Simulation summary

Q: What does r2SCAN+rVV10 give for Sr(PF6)2 (strontium hexafluorophosphate) (space group P-4m2)?
A: The layer strain when freed is -0.4 %, the layer spacing in the crystal is 7.30 Å and the shortest contact between layers is 2.90 Å.

Task: estimate the r2SCAN+rVV10 result for CaLaCu (space group I4mm).
Answer: layer strain when freed -1.0 %, layer spacing in the crystal 6.71 Å and shortest contact between layers 4.11 Å

Q: What does r2SCAN+rVV10 give for Pt2RhTe6 (space group P-31m)?
A: The layer strain when freed is -3.4 %, the layer spacing in the crystal is 5.29 Å and the shortest contact between layers is 3.46 Å.